1. CuBS₂ [P4₁2₁2], H interstitial (Hᵢ): the study of a defect (r2SCAN+rVV10, against HSE06's band edges) formation energy of interstitial H⁺ at the valence-band top 1.00 eV, defect's formation energy in mid-gap, under the growth that favours it 0.84 eV